Within r2SCAN+rVV10, orthorhombic Na<sub>2</sub>GeSe<sub>3</sub> (Cmc2<sub>1</sub>, orthorhombic) is found to have a unit cell volume (24 atoms) of 679.0 Å³.

Within r2SCAN, tetragonal rhodium aluminum sulfide (Rh<sub>3</sub>Al<sub>2</sub>S) (I4/mmm, tetragonal) is found to have a conventional cell volume (24 atoms) of 366.7 Å³.

Within r2SCAN+U, monoclinic gallium ferrite (P2<sub>1</sub>/m, monoclinic) is found to have a conventional cell volume of 216.8 Å³ and a number of atoms in the cell of 20.

Within PBEsol, orthorhombic YNi<sub>2</sub>GeSb (Fmm2, orthorhombic) is found to have a unit cell volume of 344.9 Å³ and a number of atoms in the cell of 20.

Within HSE06, cubic cesium vanadium manganese fluoride (Cs<sub>2</sub>VMnF<sub>6</sub>) (Fm-3m, cubic) is found to have a unit cell volume of 644.7 Å³ and a number of atoms in the cell of 40.

monoclinic scandium zirconium telluride (ScZr<sub>4</sub>Te<sub>8</sub>) (C2/m, monoclinic) was studied in r2SCAN, where its volume of the unit cell (Z = 2) equals 778.2 Å³.

monoclinic Cr-Ir compound CrIr<sub>2</sub> (C2/m, monoclinic) was studied in HISS, where its unit cell volume equals 154.5 Å³ and its number of formula units Z equals 4.

monoclinic lanthanum copper oxide (La<sub>12</sub>Cu<sub>6</sub>O<sub>25</sub>) (C2, monoclinic) was studied in r2SCAN, where its conventional cell volume equals 1145 Å³ and its number of atoms in the cell equals 86.

rhombohedral BaCdS<sub>2</sub>O<sub>8</sub> (R-3, rhombohedral) was studied in SCAN+rVV10, where its cell volume V (hexagonal axes, 36 atoms) equals 474.1 Å³.

tetragonal InGeAsO<sub>6</sub> (P4<sub>2</sub>nm, tetragonal) was studied in r2SCAN+rVV10, where its unit cell volume (18 atoms) equals 184.3 Å³.

Within r2SCAN+rVV10, MoSeTe (R3m) is found to have a volume of the unit cell (hexagonal axes, Z = 3) of 208.3 Å³.

Within r2SCAN, triclinic W-Nb-Al compound W<sub>2</sub>NbAl<sub>9</sub> (P-1, triclinic) is found to have a volume of the unit cell (Z = 1) of 181.8 Å³ and a volume per atom of 15.15 Å³.